First-principles data

When tetragonal BaCrCoP2 (I-4m2, no. 119) is calculated with r2SCAN with spin–orbit coupling, the magnetic anisotropy constant K is -0.32 MJ/m³, the MAE is -0.095 meV per magnetic atom and the total spin magnetisation (μ₀M_spin) is 0.13 T.
We ran r2SCAN with spin–orbit coupling on LaNi4Ag (P-6m2) and found that its magnetic anisotropy constant K is -0.13 MJ/m³, its MAE is -0.019 meV per magnetic atom and its total spin magnetisation (μ₀M_spin) is 0.14 T.
We ran r2SCAN with spin–orbit coupling on molysite (FeCl3) (R-3) and found that its magnetic anisotropy constant K is -0.17 MJ/m³ and its MAE is -0.098 meV per magnetic atom.
When rhombohedral Mg4MnNb3N8 (R-3m, no. 166) is calculated with r2SCAN with spin–orbit coupling, the magnetic anisotropy constant K is -0.13 MJ/m³, the MAE is -0.13 meV per magnetic atom and the total spin magnetisation (μ₀M_spin) is 0.30 T.